## GdCuW2O8 in P-1, no. 2
r²SCAN results
ΔH_f: -2.44 eV/atom

## GeIn4STe6 in P-3m1
LDA results
remark: doubtful: it includes the strain energy of another functional's geometry
ΔH_f: -0.22 eV/atom

## Ga2SnGeS6 in Fdd2, no. 43
r²SCAN+rVV10 results
ΔH_f: -0.59 eV/atom

## ZrInSn in Cmcm, no. 63
vdW-DF-cx results
remark: doubtful: it includes the strain energy of another functional's geometry
ΔH_f: -0.44 eV/atom

## spodumene (LiAlSi2O6)
r²SCAN+rVV10 results
ΔH_f: -3.08 eV/atom
experiment: formation enthalpy -3055 kJ/mol (α-spodumene)

## CuInSi2O6 in R32, no. 155
GGA-PBEsol results
ΔH_f: -1.87 eV/atom

## HfNi9Al2 in P4/mmm, no. 123
r²SCAN results
ΔH_f: -0.44 eV/atom

## LVOP in Pnma, no. 62
r²SCAN+U results
ΔH_f: -2.58 eV/atom

## BaLa2Re4O12 in Pm, no. 6
HSE06 results
ΔH_f: -2.14 eV/atom

## Cd4Mg3S6Se in R3m, no. 160
GGA-PBEsol results
ΔH_f: -0.94 eV/atom

## In3GaP4 in P-43m
r²SCAN+rVV10 results
ΔH_f: -0.04 eV/atom

## Pb2ZnCoO6 in R3, no. 146
r²SCAN+U results
ΔH_f: -1.23 eV/atom

## Mg11Ag4Zn9 in Cmmm, no. 65
r²SCAN results
ΔH_f: -0.08 eV/atom

## InSb3Te6 in P2_1/m, no. 11
r²SCAN+rVV10 results
ΔH_f: -0.13 eV/atom

## Ti5Ga3 in P6_3/mcm, no. 193
r²SCAN results
ΔH_f: -0.48 eV/atom

## Sr2LaSi6 in P6/mmm, no. 191
AM05+SOC results
remark: doubtful: it includes the strain energy of another functional's geometry
ΔH_f: -0.47 eV/atom

## coloradoite (mercury(II) telluride)
GGA-PBEsol results
ΔH_f: -0.14 eV/atom
experiment: formation enthalpy -33.89 kJ/mol

## Y6Ru2Al in Immm, no. 71
r²SCAN results
ΔH_f: -0.34 eV/atom

## Pd2VTe3 in P21/m
r²SCAN+rVV10 results
ΔH_f: -0.35 eV/atom

## K2CuAsCl6 in C2, no. 5
r²SCAN+rVV10 results
ΔH_f: -1.40 eV/atom

## MnAg2Au6 in C2/m, no. 12
r²SCAN results
ΔH_f: -0.14 eV/atom

## MgNi6As3P in P-6m2, no. 187
r²SCAN results
ΔH_f: -0.37 eV/atom

## Y2Co3P4 in P-4m2
r²SCAN results
ΔH_f: -1.04 eV/atom

## MgPbP2 in I-42d, no. 122
r²SCAN+rVV10 results
ΔH_f: -0.19 eV/atom

## Pt9AgZn2 in P4/mmm, no. 123
r²SCAN results
ΔH_f: -0.25 eV/atom

## CaIn2Bi3 in C2/c, no. 15
r²SCAN+rVV10 results
ΔH_f: -0.27 eV/atom

## Ni2PdSnO5 in Cm, no. 8
r²SCAN+U+rVV10 results
ΔH_f: -1.12 eV/atom

## Y5C in C2/m, no. 12
r²SCAN results
ΔH_f: -0.18 eV/atom

## K3NdAc2Se6 in C2/m
r²SCAN+rVV10 results
ΔH_f: -2.07 eV/atom

## Mg3Cd3Se4Te2 in P3m1, no. 156
GGA-PBEsol results
ΔH_f: -0.77 eV/atom

## C30H28CuN8O6S2 in P-1, no. 2
r²SCAN+rVV10 results
ΔH_f: -0.09 eV/atom

## Na2HgO2 in I4/mmm
r²SCAN results
ΔH_f: -1.21 eV/atom